First-principles data

formula  symmetry  functional  result
Mg3Y  Pm-3m  DFT-LDA  volume of the conventional unit cell 95.59 Å³; number of formula units Z 1
orthorhombic ordered Hf0.5Zr0.5PtGa2  Amm2, no. 38  HSE06 hybrid DFT  volume of the conventional unit cell 267.4 Å³; number of atoms in the cell 16
monoclinic K2S6Sc2Sn  C2/m, no. 12  r2SCAN+rVV10  volume of the conventional unit cell (22 atoms) 542.1 Å³
trigonal AsCoO4  P312, no. 149  r2SCAN+U  volume of the conventional unit cell (18 atoms) 175.0 Å³; volume per atom 9.720 Å³